Simulation summary

Q: What does PBEsol+DMFT at 600 K give for BaMnGaF7 [C2/c]?
A: The magnetic ions' share of the states at the poorer edge of that gap is 1 %.